Simulation summary

[DFT (PBEsol)] InSc2Zr, (100)-oriented film, about 13 Å thick ({110} on the underlying tetragonal axes), with Er for the outermost Sc (remark: doubtful): magnetization M = 0.24 μB per atom
[DFT (r2SCAN)] Sc7Sn3C2 in Cmmm: DOS at EF = 0.42 per eV per atom
[hybrid DFT (HSE06)] Ca2Li2O7Si2 in #178: calculated direct band gap = 6.80 eV, calculated band gap with SOC = 6.61 eV
[DFT (PBEsol)] Co4Fe3Ni in #115, at 6 GPa: atomic volume = 10.4 Å^3/atom
[DFT (r2SCAN)] C4CaCr4 in #87: modulus of elasticity in shear = 99 GPa, Young's modulus E = 253 GPa
[DFT (r2SCAN)] InMg4Pt5 in #123: occupation n_5d per Pt atom = 9.3, band center ε_5d − EF of occupied Pt states = -3.42 eV, occupation n_5s per In atom = 1.0, band center ε_5s − EF of occupied In states = -7.30 eV, occupation n_5p per In atom = 2.3, band center ε_5p − EF of occupied In states = -4.79 eV
[DFT (r2SCAN)] Na4S8Zr3 in #166: electron DOS effective mass = 1.7 m_0, conduction band effective density of states Nc at room temperature = 5.5e+19 cm⁻³, energy separation to the next conduction band = 0.00 eV, mh = 1.4 m_0, density of states effective mass of holes = 3.8 m_0, 300 K effective density of valence-band states NV = 1.9e+20 cm⁻³
[DFT (r2SCAN)] MgNi4Sn5 in C2/m, 119Sn Mössbauer spectrum: mean isomer shift δ with respect to CaSnO3 or SnO2 = 1.82 mm/s
[DFT (r2SCAN)] Al3Au4Cu4 in #139: modulus of elasticity in shear = 35.5 GPa, Young's modulus E = 98.7 GPa, Poisson ratio (ν) = 0.39, ρ = 11.8 g/cm^3, modulus of hydrostatic compression = 149 GPa, AU = 7.2
[an optimally tuned hybrid with spin-orbit coupling] ordered LiIn0.5Al0.5Te2 in #82: calculated band gap = 2.88 eV
[r2SCAN+rVV10] Y6MgTe8 in Fm-3m: optical reflectivity R at 450 nm = 27 %, optical reflectivity R at 550 nm = 13 %, optical reflectivity R at 633 nm = 9 %, optical reflectivity R at 650 nm = 10 %
[DFT (r2SCAN)] Sc5Co2Ag in I4/mcm: DOS at EF = 0.84 per eV per atom